Simulation summary

GFN1-xTB (tight binding) gives NbW3S4Se4 [Cm] a conventional cell volume of 422.1 Å³ and a number of formula units Z of 2.
r²SCAN predicts that Cs2CeO3 [Cmc2_1] has a conventional cell volume (24 atoms) of 577.4 Å³.
r²SCAN predicts that zinc-blende SiGe has a conventional cell volume of 171.2 Å³, a number of formula units Z of 4 and a volume per atom of 21.41 Å³.
PBE+D3 gives Na2CdGe2S6 [Cc] a conventional cell volume of 1036 Å³ and a number of atoms in the cell of 44.
GGA-PBEsol gives CsCl-type MgTl a conventional cell volume (2 atoms) of 47.29 Å³.
r2SCAN+rVV10 gives SrCaPd [P2_1/m] a conventional cell volume (6 atoms) of 202.8 Å³.
r²SCAN predicts that Pd4Al7In [P-43m] has a conventional cell volume of 212.8 Å³ and a number of atoms in the cell of 12.
HSE predicts that BaHfTa2O8 [P-3m1] has a conventional cell volume of 217.1 Å³ and a number of atoms in the cell of 12.
PET-OMat-S (machine-learned potential) predicts that Sr2CaMgCl8 [Pmmm] has a conventional cell volume (Z = 1) of 359.6 Å³ and a volume per atom of 29.97 Å³.
r²SCAN gives Ag3VS2Te2 [Cmm2] a conventional cell volume (Z = 2) of 470.1 Å³ and a volume per atom of 29.38 Å³.
r²SCAN gives PbHfO3 [R-3] a conventional cell volume (hexagonal axes) of 513.9 Å³ and a number of atoms in the cell of 30.
r2SCAN+D3(BJ) predicts that Fr3IrF6 [Fm-3m] has a conventional cell volume of 903.0 Å³, a number of atoms in the cell of 40 and a volume per atom of 22.58 Å³.
r²SCAN gives NaICl2 [R-3m] a conventional cell volume (hexagonal axes) of 372.5 Å³ and a number of formula units Z of 3.
GGA-PBE predicts that Ga2O3 [P-3m1] has a conventional cell volume (5 atoms) of 58.77 Å³.
r²SCAN gives calcium orthogermanate (Ca2GeO4) [Fd-3m] a conventional cell volume of 723.0 Å³ and a number of formula units Z of 8.
PET-OMat-S (machine-learned potential) gives Al4Co [C2/m] a conventional cell volume (Z = 2) of 150.1 Å³ and a volume per atom of 15.01 Å³.